Calculated properties

According to DFT-r2SCAN, the (110) face of dibarium magnesium disilicate (Ba2MgSi2O7) (C2/c, no. 15) (terminated by O over O and Si, from the bulk band edges) has a surface EA of 1.20 eV.

At the DFT (LDA) level, Al2Se2Te (Immm, no. 71) shows a modulus of rigidity (Hill average) of 31.16 GPa, a Hill-averaged Young's modulus of 78.11 GPa, a VRH Poisson's ratio of 0.253, a speed of sound (longitudinal, polycrystalline) of 4.404 km s⁻¹, a v_t (polycrystal) of 2.531 km s⁻¹ and a Debye temperature Θ_D from the average sound velocity of 293.5 K.

According to DFT-PBEsol, Sn2PbSrO6 (Imm2, no. 44) (remark: without LO-TO splitting) has a top zone-centre optical mode of 717 cm-1.

According to r2SCAN + spin-orbit coupling, HgMg4S5 (R3m, no. 160) has a Seebeck coefficient at zero doping and T = 900 K of -517 uV/K.

According to DFT-r2SCAN, Ca2GeB2O7 (P-421m, no. 113) (at a temperature of 300 K) has a lattice thermal conductivity of 7.1 W/m-K, a κ_L (isotopically pure) of 7.2 W/m-K, a lattice thermal conductivity at a grain size of 100 nm of 4.6 W/m-K, a lattice contribution to the thermal diffusivity of 2.8 mm²/s, an isochoric heat capacity per unit volume of 2.54 MJ/(m³ K) and a heat-capacity-weighted anharmonic phonon linewidth as a percentage of frequency of 1.7.

At the DFT-r2SCAN level, Na2GeSiS4 (Pmn21, no. 31) shows an electric field gradient V_zz at Na of 0.48 ×10²¹ V/m², a Na-site field-gradient asymmetry parameter of 0.76, a magnitude of C_Q(Na) of 1.21 MHz, a position of the highest-frequency peak in the sodium NQR spectrum of 0.662 MHz, an electric field gradient V_zz at Ge of -14.5 ×10²¹ V/m² and a Ge-site field-gradient asymmetry parameter of 0.90.

According to DFT-HSE06, the copper self-interstitial (Cu_{i}) in delafossite CuYO2 (R-3m, no. 166) has a (+/0) donor level above the valence band of 2.70 eV, a (+/0) donor level below the conduction band of 1.21 eV, a (0/-) acceptor level above the valence band of 3.11 eV and a (0/-) acceptor level below the conduction band of 0.81 eV.

According to DFT-r2SCAN, MoMg3O6 (R3, no. 146) (at a temperature of 300 K) has an upper cut-off frequency enclosing 50% of the integrated spectral thermal conductivity κ(ω) for 100 nm grains of 101 cm-1 and an upper cut-off frequency enclosing 90% of the integrated spectral thermal conductivity κ(ω) for 100 nm grains of 270 cm-1.

According to DFT-r2SCAN, AlMnCu2Se4 (I-4, no. 82) (at a temperature of 300 K) has a cubic anharmonic force as a percentage of the harmonic force at classical thermal displacements of 23, a Γ_4ph as a percentage of Γ_total for heat-carrying phonons of 17 and a percentage contribution of tunneling to thermal conductivity of 1.

According to DFT-r2SCAN, MnY2O2Se2 (P-4m2, no. 115) has a net magnetic moment μ of 0.00 μB/atom.

At the PET-OMat-S (machine-learned potential) level, Ni5Al3 (P3m1) shows an atomic volume of 12.2 Å³/atom.

According to r2SCAN+rVV10, Tl3OCl (P63/mmc, no. 194) has a linear pressure coefficient of E_g of -64.1 meV/GPa, a computed derivative of the band gap with respect to ln V of 1.97 eV, a computed rate of change of the minimum vertical gap with the natural logarithm of volume of 1.97 eV and a hydrostatic bulk modulus of 30.8 GPa.

At the DFT-r2SCAN level, Tl2PdSr (Cmcm, no. 63) shows an electric field gradient V_zz at Sr of 4.51 ×10²¹ V/m², a Sr-site field-gradient asymmetry parameter of 0.72, a magnitude of C_Q(Sr) of 33.2 MHz, a position of the highest-frequency peak in the strontium NQR spectrum of 5.30 MHz, an electric field gradient V_zz at Pd of 4.96 ×10²¹ V/m² and a Pd-site field-gradient asymmetry parameter of 0.07.

According to HSE06 + spin-orbit coupling, p-type carriers in Li4P4O8N4H4·4H2O (P-1, no. 2) (remark: The holes are so heavy that they may hop rather than move in bands, which the calculation assumes) has a Seebeck coefficient at 900 K and a carrier concentration of 1e+18 cm⁻³ of 749 uV/K, a Seebeck coefficient at 900 K and a carrier concentration of 1e+19 cm⁻³ of 551 uV/K, a Seebeck coefficient at 900 K and a carrier concentration of 1e+20 cm⁻³ of 351 uV/K and a Seebeck coefficient at 900 K and a carrier concentration of 1e+21 cm⁻³ of 138 uV/K.

According to DFT-r2SCAN, PdCaSb (P-6m2, no. 187) has a 450 nm reflectance of 52 %, a 550 nm reflectance of 46 %, a 633 nm reflectance of 31 % and a 650 nm reflectance of 28 %.

At the DFT-PBEsol level, Mo4TiTa (P-3m1, no. 164) shows an elastic modulus C33 of 280.6 GPa, an elastic modulus C44 of 91.63 GPa, an intraband plasma frequency ω_p (isotropic average) of 6.633 eV, a ħω_p,ab of 6.616 eV, a ħω_p,c of 6.667 eV and an orientationally averaged ρλ figure of merit of 7.240 10⁻¹⁶ Ω m².